Crystal & Space group & Case & Method & Result & expt. \\
\hline
VPt & P4/mmm & -2% uniaxial strain along [001] & r2SCAN & mean transverse strain 0.499 % & - \\
Zr2NiGe & P21/m & - & PBEsol & lowest optical phonon at the zone centre (negative if imaginary) 93.35 cm⁻¹ & - \\
SeO₂ & Pmc2₁ & -1% biaxial strain in the (010) plane & HSE06+BSE & median energy of the optical transitions 7.275 eV & - \\
wurtzite ZnO & P6₃mc & +2.25% shear strain between [11-20] and [1-100] & r2SCAN & hole mass (harmonic mean over directions) 0.602 m_e; energy relative to the unstrained cell 0.764 meV/atom; shear stress 0.888 GPa & unstrained ZnO (wurtzite, P63mc): hole mass 0.59 m_e \\
Nb₂V₂Cr₆CoNi & P2/m & - & MACE-MPA-0 (machine-learned potential) & volume 13 Å³/atom & - \\
Ga5Si & P-1 & - & r2SCAN & energy of formation 0.0 eV/atom & - \\
ZnHf₃N₂ & P6₃/mmc & - & HSE06 & calculated band gap 0.0 eV & - \\
Li₃H₃I₂ClBr₃ & Cm & - & r2SCAN & lowest optical phonon at the zone centre (negative if imaginary) 29.54 cm⁻¹; mean electronic relative permittivity 2.810; long-wavelength refractive index (mean over directions) 1.676 & - \\